formula & space group & theory & result \\
\hline
Ag1 Al8 Ni6 Pt1 & Cmmm & PBEsol & cell volume V (Z = 2) 401.1 Å³ \\
SbRh3 & Pm-3m & LDA & unit cell volume 58.58 Å³; number of atoms in the cell 4 \\
Co1 Ni1 Ti4 & P4/mcc & r²SCAN & unit-cell volume (Z = 2) 176.5 Å³; volume per atom 14.71 Å³ \\
Er1 O4 Ta1 & C2/c & r²SCAN & unit cell volume (Z = 4) 287.0 Å³ \\
Cu3 Lu1 Pt2 & R3m & r²SCAN+rVV10 & conventional cell volume (hexagonal axes) 263.3 Å³; number of atoms in the cell 18 \\
AsTaO4 & Cmmm & MACE-MPA-0+D3(BJ) (machine-learned potential) & unit cell volume 147.5 Å³; number of formula units Z 2 \\
Cu1 Ga1 La1 Ni1 Sn1 & P4/nmm & r²SCAN & unit cell volume (10 atoms) 193.9 Å³ \\
Ba2CuAg3O4 & C2/m & PBEsol & unit-cell volume (20 atoms) 350.3 Å³ \\
Hf1 O4 Ti1 & P21 & PBE & unit cell volume 129.6 Å³; number of atoms in the cell 12 \\
Al2 Cu1 Rh1 & P4/mmm & PBEsol & unit cell volume 52.61 Å³; number of atoms in the cell 4 \\
SrTiO3 & R-3 & HSE06 & volume of the unit cell (hexagonal axes, Z = 6) 394.9 Å³ \\
CaTiSiO5 & C2/c & r²SCAN & conventional cell volume 368.3 Å³; number of formula units Z 4 \\